At the r²SCAN+rVV10 level, CaAu2Bi2 (P21/m) shows a conventional cell volume (10 atoms) of 267.2 Å³.
According to PET-OMat-S (machine-learned potential), WMoN2 (P-3m1) has a unit cell volume (4 atoms) of 40.50 Å³.
At the r²SCAN+rVV10 level, Rb2LiSbCl6 (Fm-3m) shows a unit cell volume of 1090 Å³ and a number of atoms in the cell of 40.
According to r²SCAN, GeTi (P4/mmm, tetragonal) has a conventional cell volume (2 atoms) of 31.38 Å³ and a volume per atom of 15.69 Å³.
According to HSE, disodium hexachlorostannate (Pnnm, orthorhombic) has a volume of the unit cell (18 atoms) of 517.9 Å³ and a volume per atom of 28.77 Å³.
According to GGA-PBEsol, tetragonal moly disilicide has a unit cell volume of 79.88 Å³ and a number of atoms in the cell of 6.
According to r²SCAN, AlGa$_3$O$_6$ (Cm, monoclinic) has a unit cell volume of 203.4 Å³ and a number of atoms in the cell of 20.
At the MACE-MPA-0 (machine-learned potential) level, silicon(IV) oxide (Cc, monoclinic) shows a unit-cell volume (Z = 8) of 379.9 Å³.
At the SevenNet-l3i5+D3(BJ) (machine-learned potential) level, AlLa$_2$O$_6$Sc (P4/mmm, tetragonal) shows a unit cell volume of 120.6 Å³ and a number of formula units Z of 1.
At the MACE-MPA-0 (machine-learned potential) level, Ti3Al (P63/mmc) shows a unit-cell volume of 132.8 Å³ and a number of atoms in the cell of 8.
According to r²SCAN+rVV10, iodargyrite (silver monoiodide) has a cell volume (4 atoms) of 138.4 Å³.
According to r²SCAN, NbO$_8$P$_2$Pb (C2/m, monoclinic) has a cell volume V (24 atoms) of 332.6 Å³ and a volume per atom of 13.86 Å³.
According to r²SCAN, AgTe$_2$Y (P-42$_1$m, tetragonal) has a unit cell volume of 239.4 Å³ and a number of formula units Z of 2.
At the GGA-PBE level, AgAl (R-3m, rhombohedral) shows a cell volume (hexagonal axes) of 101.7 Å³ and a number of atoms in the cell of 6.
According to r²SCAN+D3(BJ), AsSe$_2$ (C2/m, monoclinic) has a cell volume V (Z = 4) of 306.0 Å³.
According to GGA-PBE, La2FeGa8 (P4/mmm) has a cell volume V (11 atoms) of 224.3 Å³ and a volume per atom of 20.39 Å³.
At the PET-OMat-S (machine-learned potential) level, Cu3Ti-type Cu$_3$Sn shows a unit cell volume of 115.8 Å³ and a number of atoms in the cell of 8.
At the r²SCAN+D3(BJ)-ATM level, AgCdInSe$_3$ (Cm, monoclinic) shows a unit-cell volume of 336.2 Å³ and a number of formula units Z of 2.
At the GGA-PBEsol level, FePt (I4$_1$/amd, tetragonal) shows a volume of the unit cell of 107.6 Å³, a number of atoms in the cell of 8 and a volume per atom of 13.45 Å³.
According to r²SCAN+U, nickel(III) phosphate (Cmcm, orthorhombic) has a cell volume of 252.7 Å³ and a number of formula units Z of 4.
According to PET-OMAD-S (machine-learned potential), CuPt-ordered InGaSb2 (R3m) has a conventional cell volume (hexagonal axes) of 379.0 Å³ and a number of formula units Z of 3.
According to MACE-MPA-0 (machine-learned potential), Cu2Ge2STe3 (R3m) has a unit cell volume (hexagonal axes, 24 atoms) of 527.3 Å³.
According to GGA-PBE, ClO$_4$Y$_3$ (P4/mmm, tetragonal) has a unit-cell volume (Z = 1) of 138.2 Å³ and a volume per atom of 17.28 Å³.
At the r²SCAN level, GeInO (Fm-3m, cubic) shows a cell volume V (Z = 32) of 2364 Å³ and a volume per atom of 24.62 Å³.
At the SevenNet-l3i5 (machine-learned potential) level, Al$_2$GaP$_3$ (P3m1, trigonal) shows a cell volume (6 atoms) of 124.6 Å³.
At the GFN1-xTB (tight binding) level, AsGa$_3$P$_2$ (Imm2, orthorhombic) shows a unit cell volume (Z = 2) of 275.1 Å³ and a volume per atom of 22.93 Å³.
At the rVV10 level, Al$_3$Ga$_5$Se$_7$Te (P3m1, trigonal) shows a unit cell volume of 422.5 Å³ and a number of formula units Z of 1.
At the r²SCAN+D4 level, As2S3 (C2/m) shows a volume of the unit cell of 440.5 Å³, a number of atoms in the cell of 20 and a volume per atom of 22.02 Å³.
At the r²SCAN level, calcium orthosilicate (P-3m1, trigonal) shows a unit-cell volume of 194.9 Å³, a number of atoms in the cell of 14 and a volume per atom of 13.92 Å³.
According to HSE, (NH4)6Tl3Mg8RuF27 (P1) has a conventional cell volume of 618.9 Å³ and a number of formula units Z of 1.
At the r²SCANh level, CsCuS6 (P-1) shows a unit-cell volume (Z = 4) of 838.1 Å³.
According to r²SCAN+D3(BJ), carbon ditelluride (Pa-3, cubic) (remark: doubtful: two programs disagree under rev-vdW-DF2) has a volume of the conventional unit cell (12 atoms) of 432.1 Å³.